Calculated properties

Rh5Pt6In in Cmmm, orthorhombic; DFT-r2SCAN; unit cell volume: 361.0 Å³; number of atoms in the cell: 24
Al3PAs2 in Imm2; GFN1-xTB (tight binding); cell volume V: 258.0 Å³; number of atoms in the cell: 12
Ag3Sb in P63/mmc; DFT-PBEsol; volume of the conventional unit cell: 149.3 Å³; number of formula units Z: 2
ordered K0.5Li0.5TlO2 in I-42m, tetragonal; DFT-r2SCAN; unit cell volume: 263.5 Å³; number of atoms in the cell: 16